Simulation summary

## cubic SiAs₄Te₈ [F4̄3m]
r2SCAN+rVV10 results
ρ: 5.57 g/cm^3
E_compound − E_competing phases: 40 meV atom⁻¹
crystal binding energy relative to isolated atoms: 2.84 eV/atom

## cubic vanadium cobalt silicide (VCoSi) [F4̄3m], +0.8% (001) biaxial strain
DFT (r2SCAN) results
ρ: 5.822 g/cm^3
mean nearest-neighbor separation: 2.338 Å
shortest Co–neighbor distance in the first coordination shell: 2.338 Å
maximum first-shell bond length around cobalt: 2.338 Å
out-of-plane strain ε⊥ for the (001) orientation: -0.600 %

## orthorhombic ScAuOSe [Cmme]
DFT (r2SCAN) results
ρ: 8.156 g/cm^3
mean nearest-neighbor separation: 2.343 Å
unit-cell parameter a: 5.361 Å
cell length b: 5.379 Å
lattice constant c: 9.516 Å
⟨dNN⟩ (Sc site, 4-fold coordination): 2.127 Å

## tetragonal Ag₃AsS₄ [I4̄2m]
r2SCAN+rVV10 results
ρ: 4.90 g/cm^3
E_compound − E_competing phases: 24 meV atom⁻¹
crystal binding energy relative to isolated atoms: 3.23 eV/atom